Calculations on Sc₂InGaN₄ [P2/m] with PBEsol yield a unit cell volume of 89.07 Å³ and a number of formula units Z of 1.

With SevenNet-0 (machine-learned potential), we obtain for Fe₃In₂Si₃ [P-1] a unit cell volume (16 atoms) of 224.0 Å³.

With r²SCAN+U, we obtain for Rb₂MnPdF₆ [P4/mmm] a unit cell volume (10 atoms) of 155.5 Å³.

With HSE06, we obtain for BaPb2 [Pnma] a unit cell volume of 929.9 Å³ and a number of atoms in the cell of 24.

With r2SCAN, we obtain for SrAuP [Cmcm] a unit cell volume (Z = 4) of 277.6 Å³ and a volume per atom of 23.13 Å³.

Calculations on Li₂Zn₂AsP [P-4m2] with r2SCAN yield a unit cell volume of 97.85 Å³ and a number of formula units Z of 1.

With r2SCAN, we obtain for OsSbTe [P21/c] a unit cell volume of 269.8 Å³ and a number of formula units Z of 4.

Calculations on Sc₂AgSi₂ [P4/mbm] with r2SCAN yield a unit cell volume (10 atoms) of 178.0 Å³ and a volume per atom of 17.80 Å³.

Calculations on AlZr6N4 [Cmcm] with r²SCAN+rVV10 yield a unit cell volume (44 atoms) of 629.6 Å³.

Calculations on HfPd₃Te₂Se₆ [P1] with r2SCAN yield a unit cell volume of 283.7 Å³ and a number of formula units Z of 1.

With r2SCAN, we obtain for hexagonal CuSe a unit cell volume of 239.4 Å³ and a number of atoms in the cell of 12.

With PBEsol, we obtain for Ta₂Sn [I4/mmm] a unit cell volume (Z = 2) of 111.9 Å³.

Calculations on LiGeSi [R3m] with PET-OMAD-S (machine-learned potential) yield a unit cell volume (hexagonal axes) of 165.9 Å³ and a number of atoms in the cell of 9.

With r2SCAN, we obtain for NiCo₃Sn₆Te₆ [R-3] a unit cell volume (hexagonal axes, Z = 6) of 2318 Å³.

With r2SCAN, we obtain for La₂C₃ [I-43d] a unit cell volume (Z = 8) of 689.2 Å³ and a volume per atom of 17.23 Å³.

With r²SCAN+SOC, we obtain for La₂SiO₂ [I4/mmm] a unit cell volume (10 atoms) of 222.6 Å³.

With PET-OMat-S (machine-learned potential), we obtain for Fe2Te3 [P-31c] a unit cell volume of 411.4 Å³ and a number of atoms in the cell of 20.

With MACE-MPA-0 (machine-learned potential), we obtain for NaLiTa2S6 [Cmmm] a unit cell volume of 416.9 Å³ and a number of formula units Z of 2.

With PBE+U, we obtain for CsNaMnF₆ [F-43m] a unit cell volume of 638.7 Å³ and a number of formula units Z of 4.

Calculations on Ba₃Sr₅Cu₆Co₂O₂₄ [Cm] with r2SCAN yield a unit cell volume (160 atoms) of 1882 Å³.

Calculations on ilmenite-type LiTaO₃ [R-3] with PET-MAD-S 1.6+D3(BJ) (machine-learned potential) yield a unit cell volume (hexagonal axes) of 327.1 Å³, a number of formula units Z of 6 and a volume per atom of 10.90 Å³.

Calculations on CsRbSb2STe3 [P1] with r2SCAN yield a unit cell volume of 345.8 Å³, a number of formula units Z of 1 and a volume per atom of 43.22 Å³.

Calculations on Y6InBiCO [F-43m] with MACE-MPA-0 (machine-learned potential) yield a unit cell volume (Z = 4) of 917.1 Å³.

With r²SCAN+rVV10, we obtain for NbBi₂Sb [P4/nmm] a unit cell volume of 220.2 Å³, a number of atoms in the cell of 8 and a volume per atom of 27.53 Å³.